Simulation summary

According to DFT-r2SCAN, Pt2Ta3N (P4_132) has an electric field gradient (EFG) Vzz at tantalum nuclei of 14.7 ×10²¹ V/m², a quadrupole asymmetry parameter for tantalum of 0.44, a size of the Ta NMR quadrupolar coupling CQ of 1130 MHz, a highest ν_NQR(Ta) of 237 MHz, an electric field gradient (EFG) Vzz at nitrogen nuclei of 0.88 ×10²¹ V/m² and a quadrupole asymmetry parameter for nitrogen of 0.00.
According to DFT-r2SCAN, Y4BSe2S (I-4m2) has a worst-axis ρ0λ of 34.9 ×10⁻¹⁶ Ω m².
According to DFT-r2SCAN, Na2MgSiO4 (Pc) has a position of the strongest Raman peak of 850 cm⁻¹, an area percentage of the strongest Raman peak of 37, a scattering efficiency of the strongest Raman line of 15 ×10⁻⁹ per cm per sr, a total Raman scattering efficiency of 41 ×10⁻⁹ per cm per sr and an average high-frequency dielectric constant ε∞ of 2.41.
According to DFT-r2SCAN, Nb3MgCa4N8 (R-3m) has a volume per atom of 12.2 Å^3/atom.
At the DFT-r2SCAN level, PtPdMnMg (I-4m2) shows an electronic DOS at the Fermi energy of 0.22 per eV per atom.
At the DFT-HSE06 level, ZrTaNb2N4 (P4mm) shows a calculated band-gap energy of 0.00 eV.
According to r²SCAN with HSE06 band edges, ytterbium replacing lead (Yb_Pb) in TiZr4Pb5O15 (Cm) (on the 2a site, fractional coordinates -0.0, 0, 0.41) has a (1+/0) level relative to the valence band maximum of 2.46 eV, a (1+/0) level's depth below the conduction band minimum of 1.53 eV, a (0/1−) level relative to the valence band maximum of 3.57 eV, a (0/1−) level's depth below the conduction band minimum of 0.43 eV, a (1−/2−) level relative to the valence band maximum of 3.72 eV and a (1−/2−) level's depth below the conduction band minimum of 0.28 eV.
At the DFT-r2SCAN level, Ga2ZnPtCa (Imm2) shows a formation energy of -0.66 eV/atom.
At the DFT-r2SCAN level, In3ZnZr2 (I4_1md) shows a density of 7.87 g/cm^3, a formation energy with respect to competing phases of -3 meV per atom, a cohesive energy of 3.74 eV/atom and a DOS at the Fermi level of 0.31 per eV per atom.
At the DFT-r2SCAN level, Tb3ONSe2 (C2/m) shows a frequency of the strongest IR mode of 361 cm⁻¹, an IR intensity of the most intense mode of 1339 km/mol, a ΣI_IR of 5532 km/mol and a highest polar longitudinal optical phonon frequency of 672 cm⁻¹.
According to HSE06 + spin-orbit coupling, hole transport in AuAgBaGeSe4 (C2) has a S (600 K, doping 1e+18 cm⁻³) of 459 μV K⁻¹, a S (600 K, doping 1e+19 cm⁻³) of 265 μV K⁻¹ and a S (600 K, doping 1e+20 cm⁻³) of 101 μV K⁻¹.
At the r²SCAN+rVV10 level, Fd-3m Bi2Sn2O7(110) on Pca21 ZrO2(110) shows a separation work of 1.59 J m⁻², a closest atomic contact across the interface of 1.98 angstrom and an interfacial dipole of 0.12 eV.
According to vdW-DF2, Sn2Cu5ZnCa4 (Amm2) has a N(E) within ~0.4 eV of EF of 0.442 states/eV per atom.
According to r²SCAN with HSE06 band edges, a tin antisite on the copper site (Sn_Cu) in stannite SnCdCu2S4 (remark: further charges may be stable) has an unpaired-spin count for q = +3 of 0.00, an unpaired-spin count for q = +2 of 1 and an unpaired-spin count for q = +1 of 0.00.
At the DFT-r2SCAN level, WNiRh2 (I4/mmm) shows an avg. Bader charge (W) of 1.04 e, an avg. Bader charge (Ni) of -0.06 e and an avg. Bader charge (Rh) of -0.49 e.
According to DFT-r2SCAN, Ni2Co20FeMn (Amm2) has a N(E) within ~0.4 eV of EF of 0.801 states/eV per atom, a near-EF spin polarization of -67.76 % and a highest spin moment of any atom of 3.156 Bohr magnetons.
At the DFT-r2SCAN level, SiO2 (P6_322) shows an energy above the hull (EAH) of 13 meV per atom, a cohesive energy of 6.46 eV/atom and a density of 2.12 g/cm^3. As measured, SiO2 (amorphous, fused quartz fiber) has a density of 2.2 g/cm³. As measured, SiO2 (phase not stated) has a cohesive energy of 6.43 eV per atom (heats of formation).
According to r²SCAN and r²SCAN+rVV10, Sb2Se2S (R3m) has a highest polar longitudinal optical phonon frequency of 260 cm⁻¹.
At the DFT-HSE06 level, Cd3ZnSe3Te (Cm) (+1.5% uniaxial strain along [100]) shows a lowest optical phonon frequency at Γ (imaginary shown as negative) of 33.69 cm⁻¹.
At the r²SCAN+D3(BJ) level, In3BiSe6 (Pm) (same cell size and shape as BiSb3Se6) shows a lowest optical phonon frequency at Γ (imaginary shown as negative) of 27.39 cm⁻¹.
According to DFT-r2SCAN, ordered HgSe0.5S0.5 (P-4m2) has a B0 of 51 GPa.
According to DFT-r2SCAN, IrTc3 (P6_3/mmc) has a ⟨V_Bader⟩(Tc) of 13.2 Å^3 and a ⟨V_Bader⟩(Ir) of 16.8 Å^3.
According to DFT-r2SCAN, NdPS (Pnma) has a mh* along a of 1.7 m_0, a hole effective mass along c of 2.9 m_0 and a mh* along b of 3.1 m_0.
At the DFT-r2SCAN level, CuCo3Y2Ge4 (P-4m2) shows a formation energy of -0.50 eV/atom.